trigonal As2 Mn1 O6 [P-31m] by PET-OMat-S (machine-learned potential) -> unit cell volume 98.85 Å³, number of atoms in the cell 9
tetragonal Au4 Hf1 [I4/m] by DFT-HSE06 -> unit cell volume 178.1 Å³, number of atoms in the cell 10, volume per atom 17.81 Å³
hexagonal B4 Gd1 Ta1 [P6/mmm] by DFT-r2SCAN -> unit cell volume (Z = 1) 62.76 Å³, volume per atom 10.46 Å³
monoclinic S2 Se1 Sn5 Te2 [C2/m] by DFT-PBEsol -> cell volume V 539.4 Å³, number of atoms in the cell 20
orthorhombic ordered Pt2Ge0.5Si0.5 [Pmmn] by DFT-PBE -> volume of the conventional unit cell 188.4 Å³, number of atoms in the cell 12
trigonal Mo1 S2 Se2 W1 [P3m1] by GFN1-xTB (tight binding) -> unit cell volume 108.7 Å³, number of atoms in the cell 6, volume per atom 18.11 Å³
RuPt8 [I4/mmm] by MACE-MPA-0 (machine-learned potential) -> volume of the unit cell (18 atoms) 278.1 Å³, volume per atom 15.45 Å³
orthorhombic In3 Lu2 P5 [Cmc2_1] by r2SCAN+rVV10 -> unit cell volume 1072 Å³, number of atoms in the cell 40
orthorhombic ordered In0.125Al0.875Sb [Pmn2_1] by r2SCAN+rVV10 -> unit cell volume (32 atoms) 953.9 Å³
rhombohedral In1 O1 Sc1 [R-3m] by DFT-PBEsol -> cell volume V (hexagonal axes) 310.0 Å³, number of atoms in the cell 18, volume per atom 17.22 Å³
Al3PAs2 [Cmc21] by DFT-PBEsol -> volume of the unit cell 528.0 Å³, number of formula units Z 4
Mg2SnZrO6 [I4/m] by DFT-PBEsol -> cell volume 242.2 Å³, number of atoms in the cell 20
trigonal Cd3 Hg3 S5 Se1 [P3m1] by DFT-r2SCAN -> unit-cell volume 316.6 Å³, number of atoms in the cell 12
tetragonal Cu1 Hf1 Ti1 Zn1 [P4mm] by PET-OMat-S (machine-learned potential) -> conventional cell volume (4 atoms) 65.55 Å³, volume per atom 16.39 Å³
orthorhombic Mg1 O3 Si1 [Pna2_1] by DFT-r2SCAN -> conventional cell volume (Z = 8) 420.4 Å³
cubic Ga1 Mn3 [Fm-3m] by PET-OMat-S (machine-learned potential) (remark: not the ground state) -> cell volume V (16 atoms) 192.9 Å³, volume per atom 12.05 Å³